Calculated properties

Crystal & Space group & System & Functional & Remark & Result & observed \\
\hline
Bi3SbTe6 & R-3m, no. 166 & Se(i) & the study of a defect (r2SCAN+rVV10, against HSE06's band edges) & - & E_form (mid-gap Fermi level, growth conditions favoring the defect) 1.71 eV; interstitial E_f at EF = Eg/2 (elemental chemical potential) 1.34 eV & - \\
BaYMnO4 & Pnma, no. 62 & - & DFT-HSE06 & - & largest absolute integrated magnetization in any Mn atomic sphere 3.29 μB & - \\
K3LuF6(111) surface & Ia-3, no. 206 & - & r2SCAN+rVV10 & - & surface IP 6.79 eV & - \\
Ta8Ni & I4/mmm, no. 139 & - & SOGGA & - & electronic density of states near the Fermi level (within about 0.2 eV) 0.872 states/eV per atom & - \\
Ba2SiN2 & Cmce, no. 64 & valence-band holes & r2SCAN+SOC & The undoped crystal's own electrons and holes change the coefficient by 10 μV/K or more up to 10²⁰ per cm³ at 300 K, up to 10²⁰ at 600 K and up to 10²¹ at 900 K, and the second set's often at heavier doping and lower temperature too. Those values, of which some even have their sign reversed, hang on the overlap, and on giving electrons and holes the same relaxation time. r2SCAN can close a real gap & Seebeck coefficient α for a doping density of 1e+18/cm³ at 900 K -9 μV/K; Seebeck coefficient α for a doping density of 1e+19/cm³ at 900 K -8 μV/K; Seebeck coefficient α for a doping density of 1e+20/cm³ at 900 K 6 μV/K; Seebeck coefficient α for a doping density of 1e+21/cm³ at 900 K 34 μV/K & - \\
PdIn2F5 & P4/mmm, no. 123 & +2% equibiaxial strain in (001) & DFT-PBEsol & - & electronic density of states near the Fermi level (within about 0.2 eV) 0.068 states/eV per atom; strain energy per atom 0.745 meV/atom; average in-plane stress (tensile positive) 0.787 GPa & - \\
BaSrAsI & R3m, no. 160 & +1.6% equibiaxial strain in (11-20) & MACE-MPA-0 (machine-learned potential) & without LO-TO splitting & top zone-centre optical mode 136 1/cm & - \\
Y2TiRh4P3 & P-4m2, no. 115 & - & DFT-r2SCAN & - & λ at the reflectance dip 660 nm; reflectance at the local minimum of the reflection spectrum 43 % & - \\
Ti2NbPd & Fm-3m, no. 225 & - & OFR2 & - & E_form -0.26 eV atom⁻¹ & - \\
Li10PbSi2O10 & C2/m, no. 12 & - & DFT-r2SCAN & without LO-TO splitting & top zone-centre optical mode 990 1/cm & - \\
BaAg2Sn3 & P6/mmm, no. 191 & - & DFT-r2SCAN & - & incompressibility 52 GPa & - \\
LaNi2Al & Pmmn, no. 59 & - & DFT-r2SCAN & - & calculated E_gap 0.00 eV & - \\
ZrRhAg2 & I4/mmm & - & DFT-r2SCAN & metallic, and in good metals electrons carry most of the heat & electronic thermal conductivity from the Wiedemann–Franz law at 300 K 55 W/(m·K); ratio of bulk to shear moduli (K/G) 2.69; longitudinal speed of sound 4.77 km s⁻¹; shear-wave speed cs 2.38 km s⁻¹; average sound speed v_avg 2.67 km s⁻¹; Debye temperature (ΘD) 309 K; minimal lattice thermal conductivity (k_min) 0.80 W/(m·K) & - \\
Sb2O5 & C2/c, no. 15 & - & vdW-DF2 & - & E_form -1.27 eV atom⁻¹ & formation enthalpy -232 kcal/mol (298 K) \\
Cs2SrPbBi2 & P-4m2, no. 115 & - & DFT-r2SCAN & - & electronic density of states near the Fermi level (within about 0.2 eV) 0.232 states/eV per atom & - \\
C11H14Ag2I3NS2 & P-1 & - & r2SCAN+SOC & - & hole-band spin splitting 0.00 meV; linear-in-k valence-band spin-splitting parameter 0.00 eV Å; spin-splitting energy ΔE (CB) 0.00 meV; spin-splitting parameter α of the conduction band 0.00 eV Å & - \\
BaIr2B2 & Fddd & - & DFT-r2SCAN & - & maximum ρλ over the transport axes 39.8 ×10⁻¹⁶ Ω m² & - \\
RbZnAuS2 & Cmme, no. 67 & - & vdW-DF-C09 & - & average electron effective mass 0.37 mₑ & - \\
BaPd(SO4)2 & C2/m, no. 12 & valence-band holes & r2SCAN+SOC & The undoped crystal's own electrons and holes change the coefficient by 10 μV/K or more up to 10¹⁸ per cm³ at 900 K, and the second set's often at heavier doping and lower temperature too. Those values hang on the gap, and on giving electrons and holes the same relaxation time. r2SCAN usually makes a gap too narrow. HSE06 gives these bands a gap of 3.32 eV; The holes are so heavy that they may hop rather than move in bands, which the calculation assumes & Seebeck coefficient α for a doping density of 1e+18/cm³ at 600 K 785 μV/K; Seebeck coefficient α for a doping density of 1e+19/cm³ at 600 K 587 μV/K; Seebeck coefficient α for a doping density of 1e+20/cm³ at 600 K 388 μV/K; Seebeck coefficient α for a doping density of 1e+21/cm³ at 600 K 182 μV/K & - \\
C12H16Cl4CuN2 & C2/c & - & r2SCAN+rVV10 & - & E_form -0.25 eV atom⁻¹ & - \\
SrAgBiS3 & P21/m & - & r2SCAN+rVV10 shifted to the HSE06 gap & - & n(589 nm) at 30° from the a axis 2.99; index of refraction at 589 nm for light polarized 16° from the c-axis 3.08; index of refraction along b at a wavelength of 589 nm 3.13 & - \\
Rb2LiNbSe4 & Fddd, no. 70 & - & r2SCAN+rVV10 shifted to the HSE06 gap & - & index of refraction for a-polarized light (589 nm) 2.52; index of refraction along b at a wavelength of 589 nm 2.44; index of refraction for c-polarized light (589 nm) 2.38 & - \\
cubic zirconia (110)/cubic zinc telluride (110) & - & - & r2SCAN+rVV10 & - & work of separation (WoS) 0.76 J/m^2; shortest interatomic distance across the interface 1.86 Å; dipole-induced potential shift at the interface -1.72 eV & - \\
LiNbRuSn & F-43m, no. 216 & - & DFT-HSE06 & - & calculated E_gap 1.00 eV & - \\